| crystal | space group | theory | result |
|---|---|---|---|
| InAl4Sb3As2 | I-4m2 | PBEsol | cell volume V 552.1 Å³; number of atoms in the cell 20 |
| TiSn4S10 | P-3m1 | rev-vdW-DF2 | cell volume V 333.7 Å³; number of formula units Z 1 |